Formula	Symmetry	Theory	Result
PtCu3As2	P-4m2	LDA	unit cell volume 85.02 Å³; number of atoms in the cell 6
As2S3O2	C2/c	r²SCAN+D3(BJ)	unit cell volume (Z = 4) 543.0 Å³; volume per atom 19.39 Å³